DFT results

DFT (r2SCAN) predicts that EuPtIn$_4$ [Cmcm, no. 63] has a density of 9.32 g/cc, a decomposition energy (negative if stable) of -14 meV/atom, a cohesion energy of 3.55 eV atom⁻¹ and a total DOS at the Fermi energy of 0.40 per eV per atom.

DFT-PBEsol gives K$_4$Cl$_3$F [Pm$\bar{3}$m, no. 221] a density of 2.091 g/cc, a mean nearest-neighbour distance of 3.035 Å, a cell length a of 6.071 Å, an average distance d$_{avg}$ from Cl to the 6 nearest atoms of 3.035 Å and an average distance d$_{avg}$ from F to the 6 nearest atoms of 3.035 Å.

r2SCAN+rVV10 predicts that KHgScSe$_3$ [P2$_1$/m, no. 11] has a density of 5.21 g/cc and a cohesion energy of 3.58 eV atom⁻¹.

DFT-PBE gives Li3Si [C2/m] a density of 1.40 g/cc, a decomposition energy (negative if stable) of 30 meV/atom, a cohesion energy of 2.58 eV atom⁻¹ and a total DOS at the Fermi energy of 0.18 per eV per atom.

DFT (r2SCAN) predicts that SnWO$_4$ [P2$_1$/c, no. 14] has a density of 6.94 g/cc and a cohesion energy of 5.76 eV atom⁻¹.

As measured, SnCl2 (orthorhombic, Pnma) has a density of 3.9 g/cm³. optB86b-vdW predicts that SnCl$_2$ [Amm2, no. 38] has a density of 4.11 g/cc.

When LiClO3 (phase not stated) is measured, the density is 2.631 g/cm³ (293 K). DFT (r2SCAN) gives LiClO$_3$ [P1, no. 1] a density of 2.25 g/cc, a decomposition energy (negative if stable) of 159 meV/atom and a cohesion energy of 2.97 eV atom⁻¹.

DFT (r2SCAN) predicts that the Tb-Au-Cd compound TbAu2Cd [Fm-3m, no. 225] has a density of 13.28 g/cc and a total DOS at the Fermi energy of 0.509 per eV per atom.

DFT (r2SCAN) gives Cs8Mn2S9 [P1] a density of 3.66 g/cc, a decomposition energy (negative if stable) of 52 meV/atom and a cohesion energy of 3.18 eV atom⁻¹.

DFT (r2SCAN) gives Ta$_4$GaC$_3$ [R$\bar{3}$m, no. 166] a density of 13.47 g/cc, a decomposition energy (negative if stable) of 49 meV/atom, a cohesion energy of 7.79 eV atom⁻¹ and a total DOS at the Fermi energy of 0.38 per eV per atom.

DFT (r2SCAN) predicts that Tl3AsTe3 [R3m] has a density of 7.22 g/cc and a cohesion energy of 2.52 eV atom⁻¹.

DFT (r2SCAN) predicts that PaO(IO$_4$) [Pna2$_1$, no. 33] has a density of 7.56 g/cc, a decomposition energy (negative if stable) of -8 meV/atom and a cohesion energy of 5.16 eV atom⁻¹.

r2SCAN+rVV10 gives K$_6$SbCl$_3$ [Pmn2$_1$, no. 31] a density of 2.06 g/cc, a decomposition energy (negative if stable) of 85 meV/atom and a cohesion energy of 2.74 eV atom⁻¹.

DFT (r2SCAN) predicts that GdRh3Pb2 [P-3m1] has a density of 12.72 g/cc, a decomposition energy (negative if stable) of 59 meV/atom, a cohesion energy of 4.71 eV atom⁻¹ and a total DOS at the Fermi energy of 0.65 per eV per atom.

DFT (r2SCAN) predicts that CaScS$_2$ [R$\bar{3}$m, no. 166] has a density of 3.10 g/cc, a decomposition energy (negative if stable) of 46 meV/atom and a total DOS at the Fermi energy of 0.42 per eV per atom.

DFT (r2SCAN) predicts that GdHTe [P$\bar{6}$m2, no. 187] has a density of 7.86 g/cc, a decomposition energy (negative if stable) of -112 meV/atom and a cohesion energy of 4.21 eV atom⁻¹.

r2SCAN+rVV10 gives CuTeSe [Pmn2$_1$, no. 31] a density of 6.86 g/cc, a cohesion energy of 3.20 eV atom⁻¹ and a total DOS at the Fermi energy of 0.46 per eV per atom.

Measurements on LaCoO3 (R-3c) find a density of 7280 kg/m³ (298 K, theoretical density from lattice constants). r2SCAN+U predicts that LaCoO3 [Pbam] has a density of 6.91 g/cc.

r2SCAN+U predicts that CsCr$_2$F$_6$ [C2/m, no. 12] has a density of 4.04 g/cc and a decomposition energy (negative if stable) of -2 meV/atom.

Measurements on Ta2B (tetragonal, I4/mcm) find a density of 15.21 g/cm³ (theoretical density from lattice). DFT-PBE gives Ta$_2$B [Cmcm, no. 63] a density of 15.04 g/cc, a cohesion energy of 8.06 eV atom⁻¹ and a total DOS at the Fermi energy of 0.48 per eV per atom.

r2SCAN+U gives Lu$_2$VMoO$_7$ [Imma, no. 74] a density of 7.95 g/cc, a decomposition energy (negative if stable) of 31 meV/atom and a total DOS at the Fermi energy of 0.02 per eV per atom.

When NbN (B1 (NaCl), Fm-3m) is measured, the density is 8.43 g/cm³. When NbN (phase not stated) is measured, the cohesive energy is 7.51 eV per atom. DFT (r2SCAN) predicts that epsilon-NbN has a density of 8.29 g/cc, a cohesion energy of 6.77 eV atom⁻¹ and a total DOS at the Fermi energy of 0.439 per eV per atom.

r2SCAN+rVV10 predicts that Ag2ZnF4 [I4/mmm] has a density of 6.30 g/cc and a cohesion energy of 3.40 eV atom⁻¹.

r2SCAN+U predicts that V(PO$_4$)Cl [C2/c, no. 15] has a density of 3.14 g/cc and a decomposition energy (negative if stable) of 33 meV/atom.

DFT (r2SCAN) predicts that MgCr$_2$Te$_3$ [P6$_3$/mmc, no. 194] has a density of 5.76 g/cc, a decomposition energy (negative if stable) of 75 meV/atom, a cohesion energy of 3.13 eV atom⁻¹ and a total DOS at the Fermi energy of 0.28 per eV per atom.

DFT (r2SCAN) gives Ti$_5$Mn$_7$H$_3$ [P3, no. 143] a density of 5.64 g/cc, a cohesion energy of 3.71 eV atom⁻¹ and a total DOS at the Fermi energy of 0.56 per eV per atom.

r2SCAN+rVV10 predicts that Sr$_2$(BN$_2$)(N$_3$) [R$\bar{3}$m, no. 166] has a density of 2.97 g/cc, a decomposition energy (negative if stable) of 58 meV/atom and a cohesion energy of 5.11 eV atom⁻¹.

Experiment gives BiTeI (P3m1) a density of 6.91 g/cm³. r2SCAN+rVV10 gives BiTeI [P3m1, no. 156] a density of 6.68 g/cc, a decomposition energy (negative if stable) of -31 meV/atom and a cohesion energy of 2.58 eV atom⁻¹.

DFT (LDA) predicts that Li$_3$NbO$_4$ [P6$_3$/mmc, no. 194] has a density of 3.72 g/cc.

r2SCAN+U gives Cs$_4$Fe$_3$I$_5$O$_{24}$ [P2/m, no. 10] a density of 5.31 g/cc, a decomposition energy (negative if stable) of 55 meV/atom and a total DOS at the Fermi energy of 0.06 per eV per atom.

r2SCAN+U predicts that BeMnF$_4$ [Pnma, no. 62] has a density of 3.17 g/cc and a decomposition energy (negative if stable) of 31 meV/atom.

r2SCAN+rVV10 predicts that Li$_2$BaCaBi$_2$ [P$\bar{3}$m1, no. 164] has a density of 5.82 g/cc, a decomposition energy (negative if stable) of -6 meV/atom and a cohesion energy of 3.14 eV atom⁻¹.